Simulation summary

Crystal	Symmetry	Theory	Remark	Result
ScPdPtAu	No. 119	DFT-r2SCAN	-	stiffness matrix element C11 224 GPa; stiffness matrix element C12 131 GPa; stiffness matrix element C13 144 GPa; stiffness matrix element C33 234 GPa; stiffness matrix element C44 86.8 GPa; stiffness matrix element C66 84.9 GPa
Ba3SrP2N6	No. 164	DFT-r2SCAN	elastically unstable	stiffness matrix element C11 146 GPa; stiffness matrix element C12 60.4 GPa; stiffness matrix element C13 44.3 GPa; stiffness matrix element C33 78.1 GPa; stiffness matrix element C44 -32.8 GPa; stiffness matrix element C14 -2.7 GPa
Ag3(PO4)2	No. 1	DFT-r2SCAN	-	stiffness matrix element C44 11.1 GPa; stiffness matrix element C55 14.1 GPa; stiffness matrix element C66 15.7 GPa; stiffness matrix element C14 -6.3 GPa; stiffness matrix element C15 5.2 GPa; stiffness matrix element C16 -3.4 GPa
GdP	Fm-3m	DFT-r2SCAN	-	stiffness matrix element C11 201 GPa; stiffness matrix element C12 27.1 GPa; stiffness matrix element C44 47.8 GPa
C7H14ClN10O6Sm	No. 2	r2SCAN+rVV10	-	stiffness matrix element C11 33.8 GPa; stiffness matrix element C12 19.6 GPa; stiffness matrix element C13 23.1 GPa; stiffness matrix element C22 44.9 GPa; stiffness matrix element C23 16.8 GPa; stiffness matrix element C33 65.1 GPa
MgMn4O8	No. 7	r2SCAN+U and HSE06	-	stiffness matrix element C11 219 GPa; stiffness matrix element C12 73.6 GPa; stiffness matrix element C13 111 GPa; stiffness matrix element C22 220 GPa; stiffness matrix element C23 110 GPa; stiffness matrix element C33 183 GPa
ErFe6Ga6	No. 71	DFT-r2SCAN	-	stiffness matrix element C44 51.1 GPa; stiffness matrix element C55 78.3 GPa; stiffness matrix element C66 57.2 GPa
AgAuS	No. 11	r2SCAN+rVV10	-	stiffness matrix element C44 38.8 GPa; stiffness matrix element C55 9.4 GPa; stiffness matrix element C66 4.0 GPa; stiffness matrix element C15 0.5 GPa; stiffness matrix element C25 -4.8 GPa; stiffness matrix element C35 14.5 GPa